First-principles data

Q: What does DFT-r2SCAN give for TiNiCu2 in F-43m?
A: The calculated E_gap is 0.00 eV.

Task: estimate the DD-RSH-CAM with spin-orbit coupling result for t-HfO2.
Answer: calculated E_gap 7.37 eV
Experiment gives HfO2 (phase not stated) a band gap of 5.8 eV (approximate).